First-principles data

monoclinic Ni2Cu4Sn7Sb (Pm, monoclinic) by PBEsol+DMFT -> electronic heat capacity coefficient γ 13.09 mJ/(mol K²)
tetragonal ZrTiSn (I4/mmm, tetragonal), (0 0 1) surface plane, 7.8-Å-thick slab by PBEsol+DMFT -> electronic heat capacity coefficient γ 18.333 mJ/(mol K²)
monoclinic NbFe2Co8 (C2/m, monoclinic), under +5.4% shear between [010] and [100] by PBEsol+DMFT -> electronic heat capacity coefficient γ 132.0 mJ/(mol K²)
TiCoSi4 (R-3m) by PBEsol+DMFT -> electronic heat capacity coefficient γ 4.764 mJ/(mol K²)
tetragonal Co2Pt2PdNi (P4mm, tetragonal), +0.75% biaxial strain parallel to (001) by PBEsol+DMFT -> electronic heat capacity coefficient γ 113.04 mJ/(mol K²)
WTiO4 (I41md), +1.6% biaxial strain in the (001) plane by PBEsol+DMFT -> electronic heat capacity coefficient γ 9.216 mJ/(mol K²)
tetragonal LaRuAsO (P4/nmm, tetragonal) by PBEsol+DMFT -> electronic heat capacity coefficient γ 3.000 mJ/(mol K²)
tetragonal Hf2NbGe2 (P4/mbm, tetragonal) by PBEsol+DMFT -> electronic heat capacity coefficient γ 5.035 mJ/(mol K²)
trigonal PdAuIn2 (P-3m1, trigonal) by PBEsol+DMFT -> electronic heat capacity coefficient γ 4.148 mJ/(mol K²)
trigonal Hf2VS4Se2 (P3m1, trigonal), lattice fixed to that of Mo2VS4Se2 by PBEsol+DMFT -> electronic heat capacity coefficient γ 13.725 mJ/(mol K²)
orthorhombic Ta3MnIr4 (Cmmm, orthorhombic) by PBEsol+DMFT -> electronic heat capacity coefficient γ 31.936 mJ/(mol K²)
tetragonal Y2CoPdC (P4/mmm, tetragonal) by PBEsol+DMFT -> electronic heat capacity coefficient γ 7.370 mJ/(mol K²)
hexagonal MoNi3 (P63/mmc, hexagonal) by PBEsol+DMFT -> electronic heat capacity coefficient γ 12.952 mJ/(mol K²)
Ti2CdBr4 (C2/m) by PBEsol+DMFT -> electronic heat capacity coefficient γ 6.412 mJ/(mol K²)
orthorhombic RhCo2Ni (Pmm2, orthorhombic), +1.5% biaxial strain parallel to (001) by PBEsol+DMFT -> electronic heat capacity coefficient γ 63.96 mJ/(mol K²)
β-niobium subcarbide (Nb2C) by PBEsol+DMFT -> electronic heat capacity coefficient γ 2.658 mJ/(mol K²) [experiment: Nb2C (orthorhombic): Sommerfeld coefficient = 0.84 mJ/(mol K²) (low-temperature specific heat)]
tetragonal Ta4CrFe3 (I4/mmm, tetragonal), I4/mmm configuration, 50% heteroatomic pairs by PBEsol+DMFT -> electronic heat capacity coefficient γ 38.880 mJ/(mol K²)
monoclinic NbNi2Te2Se (P21/m, monoclinic), 2D sheet, 1-layer by PBEsol+DMFT -> electronic heat capacity coefficient γ 5.202 mJ/(mol K²)
beta-MoB (Cmcm), +2.4% biaxial strain in the (100) plane by PBEsol+DMFT -> electronic heat capacity coefficient γ 2.524 mJ/(mol K²) [experiment: unstrained MoB (phase not stated): Sommerfeld coefficient = 2.32 mJ/(mol K²)]
monoclinic LaY2Co4Ga2 (C2/m, monoclinic) by PBEsol+DMFT -> electronic heat capacity coefficient γ 37.251 mJ/(mol K²)
monoclinic CuSiS2Se (C2/m, monoclinic), +2.4% biaxial strain parallel to (001) by PBEsol+DMFT -> electronic heat capacity coefficient γ 8.660 mJ/(mol K²)
Ba2Mn2Rh2As3P (C2) by PBEsol+DMFT -> electronic heat capacity coefficient γ 28.04 mJ/(mol K²)
tetragonal VW2Cr3 (P4/mmm, tetragonal), (1 1 0) surface plane, 8.4-Å-thick slab by PBEsol+DMFT -> electronic heat capacity coefficient γ 15.954 mJ/(mol K²)
rhombohedral Ti2V2CN3 (R-3m, rhombohedral) by PBEsol+DMFT -> electronic heat capacity coefficient γ 21.272 mJ/(mol K²)